Calculated properties

compound & symmetry & case & theory & remark & result & lab value \\
\hline
LuZr3In2 & P-3m1 & - & optB88-vdW & - & density of states N(E) averaged over approximately EF ± 0.2 eV 1.024 states/eV per atom & - \\
RbSbV2O6 & I-42m, #121 & - & DFT-LDA & - & density of states N(E) averaged over approximately EF ± 0.2 eV 0.439 states/eV per atom; spin polarization ratio near the Fermi energy 0.54 %; highest spin moment of any atom 0.274 μB & - \\
WVPd4 & P4/mmm, #123 & - & AM05 & - & density of states N(E) averaged over approximately EF ± 0.2 eV 0.915 states/eV per atom & - \\
ordered Ge0.5Si3.5C & R3m, #160 & - & DFT (PBEsol) & - & density of states N(E) averaged over approximately EF ± 0.2 eV 0.110 states/eV per atom & - \\
CdIr2Ga2 & P4/mbm, #127 & - & vdW-DF2 & - & density of states N(E) averaged over approximately EF ± 0.2 eV 0.267 states/eV per atom & - \\
Ta2CN & P3m1, #156 & - & MGGAC & - & density of states N(E) averaged over approximately EF ± 0.2 eV 0.532 states/eV per atom; avg. Fermi velocity vF 3.617 10⁵ m/s & - \\
fcc Pd & - & +2.4% axial strain in the [110] direction & LDA (VWN) & - & density of states N(E) averaged over approximately EF ± 0.2 eV 2.245 states/eV per atom; avg. Fermi velocity vF 2.917 10⁵ m/s; intraband plasma frequency ωp (isotropic average) 7.321 eV; (ρλ)_avg over directions 4.092 10⁻¹⁶ Ω m² & unstrained Pd (Fm-3m): plasma energy = 5.5 eV \\
BaPdZn2 & R-3m, #166 & - & DFT (r2SCAN) & - & density of states N(E) averaged over approximately EF ± 0.2 eV 0.573 states/eV per atom; avg. Fermi velocity vF 5.097 10⁵ m/s; intraband plasma frequency ωp (isotropic average) 4.746 eV; ab-plane unscreened plasma frequency 5.519 eV; Drude plasma frequency for light polarized along c 2.577 eV; (ρλ)_avg over directions 15.43 10⁻¹⁶ Ω m² & - \\
MgZrPdCd & F-43m, #216 & - & MS-B86bl & - & density of states N(E) averaged over approximately EF ± 0.2 eV 0.511 states/eV per atom; avg. Fermi velocity vF 4.390 10⁵ m/s & - \\
ScHfRhZn & P4mm, #99 & - & hybrid DFT (HSE06) & - & density of states N(E) averaged over approximately EF ± 0.2 eV 0.528 states/eV per atom; avg. Fermi velocity vF 4.575 10⁵ m/s & - \\
IrRh6In & P4/mmm, #123 & - & WC & - & density of states N(E) averaged over approximately EF ± 0.2 eV 0.911 states/eV per atom & - \\
V3Mo5 & P4/mmm, #123 & - & DFT-LDA & doubtful: the average over energy may be far from the value at the Fermi level itself, and can even change the other way & density of states N(E) averaged over approximately EF ± 0.2 eV 0.569 states/eV per atom & - \\
T′-phase La2CuO4 & - & -1.5% biaxial strain parallel to (100) & hybrid DFT (HSE06) & - & density of states N(E) averaged over approximately EF ± 0.2 eV 0.085 states/eV per atom; energy difference ΔE with respect to the unstrained lattice 4.404 meV per atom; mean biaxial stress (tension positive) -3.292 GPa & - \\
HfRhPt & Imm2, #44 & - & DFT (r2SCAN) & - & density of states N(E) averaged over approximately EF ± 0.2 eV 0.807 states/eV per atom; avg. Fermi velocity vF 3.305 10⁵ m/s; intraband plasma frequency ωp (isotropic average) 4.443 eV; (ρλ)_avg over directions 11.75 10⁻¹⁶ Ω m² & - \\
Y3Ni2Hg3 & P-62m, #189 & - & DFT (r2SCAN) & - & density of states N(E) averaged over approximately EF ± 0.2 eV 0.634 states/eV per atom & - \\
Ni4Ge & P-1, #2 & - & DFT (PBEsol) & - & density of states N(E) averaged over approximately EF ± 0.2 eV 1.091 states/eV per atom & - \\
MoMn3S4 & P-43m & - & DFT (r2SCAN) & doubtful & density of states N(E) averaged over approximately EF ± 0.2 eV 0.549 states/eV per atom; spin polarization ratio near the Fermi energy -100 %; highest spin moment of any atom 3.985 μB & - \\
Ba2MgAu(11-20) surface & R3m, #160 & 9.5 Å thick & DFT (PBEsol) & - & density of states N(E) averaged over approximately EF ± 0.2 eV 0.914 states/eV per atom & - \\
Mn3Co3Ni2 & Immm, #71 & - & hybrid DFT (HSE06) & doubtful: the cell isn't fully relaxed & density of states N(E) averaged over approximately EF ± 0.2 eV 0.301 states/eV per atom; spin polarization ratio near the Fermi energy -29.12 %; highest spin moment of any atom 3.890 μB & - \\
Ir4Ga3Ge & P4/mmm, #123 & - & vdW-DF-C09 & - & density of states N(E) averaged over approximately EF ± 0.2 eV 0.326 states/eV per atom & - \\
ZrTiBSe & P-6m2, #187 & - & BEEF-vdW & - & density of states N(E) averaged over approximately EF ± 0.2 eV 0.522 states/eV per atom & - \\
LaAuZn2In(100) surface & I-4m2, #119 & 6.5 Å thick & DFT (r2SCAN) & doubtful & density of states N(E) averaged over approximately EF ± 0.2 eV 0.750 states/eV per atom & - \\
Pb3Hg2S4Te & R3m, #160 & pressurized to 4 GPa & DFT (r2SCAN) & - & density of states N(E) averaged over approximately EF ± 0.2 eV 0.058 states/eV per atom & - \\
InGa3PSb3 & Cm & - & optB86b-vdW & - & density of states N(E) averaged over approximately EF ± 0.2 eV 0.416 states/eV per atom & - \\
Ni3AlZn2Ga & C2/m, #12 & -2.4% biaxial strain parallel to (010) & DFT (PBEsol) & - & density of states N(E) averaged over approximately EF ± 0.2 eV 0.475 states/eV per atom; energy difference ΔE with respect to the unstrained lattice 14.29 meV per atom; mean biaxial stress (tension positive) -7.574 GPa & - \\
Sc3Ru2Cu & Cmmm & - & rev-vdW-DF2 & - & density of states N(E) averaged over approximately EF ± 0.2 eV 0.454 states/eV per atom & - \\
HfTiGe & P-62m, #189 & +1% axial strain in the [11-20] direction & DFT (PBEsol) & - & density of states N(E) averaged over approximately EF ± 0.2 eV 0.496 states/eV per atom; energy difference ΔE with respect to the unstrained lattice 1.015 meV per atom; uniaxial stress σ (positive in tension) 2.031 GPa & - \\
Ta4ZnPbC2 & P-6m2 & - & DFT (PBEsol) & - & density of states N(E) averaged over approximately EF ± 0.2 eV 0.474 states/eV per atom & - \\
Sn2PSe2 & R-3m & - & rev-vdW-DF2 & - & density of states N(E) averaged over approximately EF ± 0.2 eV 0.262 states/eV per atom & - \\
KCaSn2O6 & Cmmm, #65 & at the lattice parameters of KCaNb2O6 & DFT (r2SCAN) & - & density of states N(E) averaged over approximately EF ± 0.2 eV 0.642 states/eV per atom & - \\
Ca2Ir4ZnSn3 & P-4m2, #115 & - & DFT (r2SCAN) & - & density of states N(E) averaged over approximately EF ± 0.2 eV 0.386 states/eV per atom; isotropic shear modulus μ (Hill approximation) 28.23 GPa; Hill Young's modulus EH 78.61 GPa; elastic constant C11 152.5 GPa; elastic constant C12 83.89 GPa; elastic constant C13 119.4 GPa & - \\
CaTiSb2 & R3m, #160 & - & MS0 & - & density of states N(E) averaged over approximately EF ± 0.2 eV 0.373 states/eV per atom; avg. Fermi velocity vF 4.354 10⁵ m/s & - \\